Calculated properties

Q: What does r2SCAN give for amorphous Ni50B40Mo10 (remark: a learned potential made the glass; this method failed its lab check)?
A: The thermal conductivity (electronic + lattice) at 300 K is 4.93 W/m-K, the charge-carrier thermal conductivity at 300 K is 4.13 W/m-K and the lattice thermal conductivity at 300 K is 0.80 W/m-K.

Task: estimate the r2SCAN result for W67Ni33 metallic glass (remark: a learned potential made the glass; some cells are partly ordered; this method failed its lab check).
Answer: thermal conductivity (electronic + lattice) at 300 K 5.84 W/m-K, charge-carrier thermal conductivity at 300 K 5.29 W/m-K and lattice thermal conductivity at 300 K 0.56 W/m-K